Calculated properties

Within TASK, In4GaB2P7 (space group Imm2) (on the lattice of In4GaB2As7) is found to have a calculated minimum direct band gap of 1.037 eV.